Formula	Space group	System	Theory	Longest center-to-vertex distance in the Cl coordination polyhedron [angstrom]
triclinic C6H16Al2Cl4N2	No. 2	uniaxial strain ε = -1% along [010]	HSE06+D3	2.114